First-principles data

Formula	Symmetry	Method	Result
NaSbF6	Fm-3m, cubic	r2SCAN shifted to the HSE06 gap	refractive index in the long-wavelength limit 1.32; high-frequency relative permittivity 1.75; index of refraction n for 589 nm light 1.33; ν_d 89; absorption threshold for vertical transitions at α = 1 μm⁻¹ 8.41 eV; theoretical E_onset − E_g 0.70 eV
KNa2SbF6	R3, rhombohedral	r2SCAN shifted to the HSE06 gap	refractive index in the long-wavelength limit 1.52; high-frequency relative permittivity 2.31; index of refraction n for 589 nm light 1.54; static electronic birefringence 0.040; birefringence (λ = 589 nm) 0.044; ν_d 38
Na3AuS2	R-3c	r2SCAN shifted to the HSE06 gap	refractive index in the long-wavelength limit 2.05; high-frequency relative permittivity 4.22; index of refraction n for 589 nm light 2.15; static electronic birefringence 0.375; birefringence (λ = 589 nm) 0.431; ν_d 15
Pa6UN12	R-3, rhombohedral	r2SCAN shifted to the HSE06 gap	refractive index in the long-wavelength limit 2.93; high-frequency relative permittivity 8.61; index of refraction n for 589 nm light 3.17; static electronic birefringence 0.047; birefringence (λ = 589 nm) 0.056; ν_d 9.6
AgCrGeSe3	Cmcm	r2SCAN shifted to the HSE06 gap	refractive index in the long-wavelength limit 3.49; high-frequency relative permittivity 12.1; index of refraction n for 589 nm light 4.58; static electronic birefringence 0.308; birefringence (λ = 589 nm) 0.950; absorption threshold for vertical transitions at α = 1 μm⁻¹ 1.63 eV
Cs3NbF6	P-1, triclinic	r2SCAN shifted to the HSE06 gap	refractive index in the long-wavelength limit 1.53; high-frequency relative permittivity 2.34; index of refraction n for 589 nm light 1.54; static electronic birefringence 0.020; birefringence (λ = 589 nm) 0.023; absorption threshold for vertical transitions at α = 1 μm⁻¹ 4.25 eV
AsF5	P63/mmc, hexagonal	r2SCAN+rVV10 shifted to the HSE06 gap	refractive index in the long-wavelength limit 1.41; high-frequency relative permittivity 2.00; index of refraction n for 589 nm light 1.42; static electronic birefringence 0.008; birefringence (λ = 589 nm) 0.008; ν_d 91
RbOsO3	P63/mmc, hexagonal	r2SCAN shifted to the HSE06 gap	refractive index in the long-wavelength limit 2.50; high-frequency relative permittivity 6.23; static electronic birefringence 1.451; absorption threshold for vertical transitions at α = 1 μm⁻¹ 2.19 eV; theoretical E_onset − E_g 0.08 eV; absorption threshold for vertical transitions at α = 10 μm⁻¹ 2.21 eV
Cs2SnI2Cl4	I4/mmm	r2SCAN+rVV10 shifted to the HSE06 gap	refractive index in the long-wavelength limit 1.90; high-frequency relative permittivity 3.60; index of refraction n for 589 nm light 1.98; static electronic birefringence 0.123; birefringence (λ = 589 nm) 0.176; absorption threshold for vertical transitions at α = 1 μm⁻¹ 2.55 eV
Cs2TaAt6	I4/mmm, tetragonal	r2SCAN+rVV10 shifted to the HSE06 gap	refractive index in the long-wavelength limit 2.33; high-frequency relative permittivity 5.45; index of refraction n for 589 nm light 2.82; static electronic birefringence 0.148; birefringence (λ = 589 nm) 0.470; absorption threshold for vertical transitions at α = 1 μm⁻¹ 2.11 eV
Rb8As2Te	Immm, orthorhombic	r2SCAN+rVV10 shifted to the HSE06 gap	refractive index in the long-wavelength limit 2.38; high-frequency relative permittivity 5.66; index of refraction n for 589 nm light 2.72; static electronic birefringence 0.039; birefringence (λ = 589 nm) 0.150; absorption threshold for vertical transitions at α = 1 μm⁻¹ 1.16 eV
RbNaLa2Br8	P2/m, monoclinic	r2SCAN+rVV10 shifted to the HSE06 gap	refractive index in the long-wavelength limit 1.77; high-frequency relative permittivity 3.13; index of refraction n for 589 nm light 1.81; static electronic birefringence 0.084; birefringence (λ = 589 nm) 0.095; ν_d 28
K3TeO4F	P-43m, cubic	r2SCAN shifted to the HSE06 gap	refractive index in the long-wavelength limit 1.55; high-frequency relative permittivity 2.42; index of refraction n for 589 nm light 1.57; ν_d 41; absorption threshold for vertical transitions at α = 1 μm⁻¹ 5.10 eV; theoretical E_onset − E_g 0.02 eV
BSeS	P-1, triclinic	r2SCAN+rVV10 shifted to the HSE06 gap	refractive index in the long-wavelength limit 2.25; high-frequency relative permittivity 5.05; index of refraction n for 589 nm light 2.39; static electronic birefringence 0.723; birefringence (λ = 589 nm) 0.891; ν_d 9.8
RbBa3BiO6	R-3c	r2SCAN shifted to the HSE06 gap	refractive index in the long-wavelength limit 1.98; high-frequency relative permittivity 3.91; index of refraction n for 589 nm light 2.04; static electronic birefringence 0.025; birefringence (λ = 589 nm) 0.032; ν_d 19
FrMnMo2O8	C2/m, monoclinic	r2SCAN+U shifted to the HSE06 gap	refractive index in the long-wavelength limit 1.83; high-frequency relative permittivity 3.36; index of refraction n for 589 nm light 1.87; static electronic birefringence 0.046; birefringence (λ = 589 nm) 0.051; ν_d 27
C18H10ClN3O3	P-1, triclinic	r2SCAN+rVV10 shifted to the HSE06 gap	refractive index in the long-wavelength limit 1.78; high-frequency relative permittivity 3.17; index of refraction n for 589 nm light 1.83; static electronic birefringence 0.340; birefringence (λ = 589 nm) 0.384; ν_d 23
LaTi6O12	Cm	r2SCAN+U shifted to the HSE06 gap	refractive index in the long-wavelength limit 2.71; high-frequency relative permittivity 7.35; index of refraction n for 589 nm light 1.82; static electronic birefringence 0.512; birefringence (λ = 589 nm) 0.579; absorption threshold for vertical transitions at α = 1 μm⁻¹ 1.23 eV
CaHg3F8	Pm-3m, cubic	r2SCAN shifted to the HSE06 gap+SOC	refractive index in the long-wavelength limit 1.69; high-frequency relative permittivity 2.87; index of refraction n for 589 nm light 1.72; ν_d 38; absorption threshold for vertical transitions at α = 1 μm⁻¹ 4.51 eV; theoretical E_onset − E_g 1.14 eV
NiInIO6	P42nm, tetragonal	r2SCAN shifted to the HSE06 gap	refractive index in the long-wavelength limit 2.03; high-frequency relative permittivity 4.11; index of refraction n for 589 nm light 2.09; static electronic birefringence 0.072; birefringence (λ = 589 nm) 0.066; absorption threshold for vertical transitions at α = 1 μm⁻¹ 3.38 eV
ordered CdTe0.8S0.2	R3m, rhombohedral	r2SCAN+rVV10 shifted to the HSE06 gap	refractive index in the long-wavelength limit 2.64; high-frequency relative permittivity 6.97; index of refraction n for 589 nm light 2.84; static electronic birefringence 0.030; birefringence (λ = 589 nm) 0.006; absorption threshold for vertical transitions at α = 1 μm⁻¹ 1.22 eV
Bi2MnS4	Fd-3m, cubic	r2SCAN+rVV10 shifted to the HSE06 gap	refractive index in the long-wavelength limit 3.05; high-frequency relative permittivity 9.30; index of refraction n for 589 nm light 3.46; absorption threshold for vertical transitions at α = 1 μm⁻¹ 2.65 eV; theoretical E_onset − E_g 0.43 eV; absorption threshold for vertical transitions at α = 10 μm⁻¹ 2.83 eV
YScGeO5	C2/c, monoclinic	r2SCAN shifted to the HSE06 gap	refractive index in the long-wavelength limit 1.89; high-frequency relative permittivity 3.56; index of refraction n for 589 nm light 1.92; static electronic birefringence 0.087; birefringence (λ = 589 nm) 0.092; ν_d 44
Rb2KNpO5	Immm, orthorhombic	r2SCAN shifted to the HSE06 gap+SOC	refractive index in the long-wavelength limit 1.83; high-frequency relative permittivity 3.34; index of refraction n for 589 nm light 1.89; static electronic birefringence 0.028; birefringence (λ = 589 nm) 0.022; ν_d 16
RbCrVI6	P312, trigonal	r2SCAN+U+rVV10 shifted to the HSE06 gap	refractive index in the long-wavelength limit 2.11; high-frequency relative permittivity 4.45; index of refraction n for 589 nm light 1.99; static electronic birefringence 0.126; birefringence (λ = 589 nm) 0.166; absorption threshold for vertical transitions at α = 1 μm⁻¹ 1.64 eV
BaSn2I6	R-3m, rhombohedral	r2SCAN+rVV10 shifted to the HSE06 gap	refractive index in the long-wavelength limit 2.36; high-frequency relative permittivity 5.55; index of refraction n for 589 nm light 2.56; static electronic birefringence 0.100; birefringence (λ = 589 nm) 0.134; absorption threshold for vertical transitions at α = 1 μm⁻¹ 2.81 eV
Cs3RbCu2As2	Pm	r2SCAN+rVV10 shifted to the HSE06 gap	refractive index in the long-wavelength limit 2.52; high-frequency relative permittivity 6.37; index of refraction n for 589 nm light 3.05; static electronic birefringence 0.273; birefringence (λ = 589 nm) 0.794; absorption threshold for vertical transitions at α = 1 μm⁻¹ 1.75 eV
RaGa2GeS6	P1	r2SCAN shifted to the HSE06 gap	refractive index in the long-wavelength limit 2.30; high-frequency relative permittivity 5.29; index of refraction n for 589 nm light 2.40; static electronic birefringence 0.043; birefringence (λ = 589 nm) 0.053; ν_d 18
NaAmNb4O12	I4/mmm, tetragonal	r2SCAN shifted to the HSE06 gap	refractive index in the long-wavelength limit 2.18; high-frequency relative permittivity 4.75; index of refraction n for 589 nm light 2.27; static electronic birefringence 0.021; birefringence (λ = 589 nm) 0.006; absorption threshold for vertical transitions at α = 1 μm⁻¹ 2.53 eV
C6H5N3OS	P21, monoclinic	r2SCAN+rVV10 shifted to the HSE06 gap	refractive index in the long-wavelength limit 1.94; high-frequency relative permittivity 3.77; index of refraction n for 589 nm light 2.05; static electronic birefringence 0.489; birefringence (λ = 589 nm) 0.620; ν_d 10
CsBaCrH6	P3m1, trigonal	r2SCAN shifted to the HSE06 gap	refractive index in the long-wavelength limit 1.85; high-frequency relative permittivity 3.43; index of refraction n for 589 nm light 1.90; static electronic birefringence 0.066; birefringence (λ = 589 nm) 0.074; ν_d 24
Rb4BiPa3O12	Im-3m	r2SCAN shifted to the HSE06 gap	refractive index in the long-wavelength limit 2.06; high-frequency relative permittivity 4.25; index of refraction n for 589 nm light 2.14; ν_d 16; absorption threshold for vertical transitions at α = 1 μm⁻¹ 3.22 eV; theoretical E_onset − E_g 0.38 eV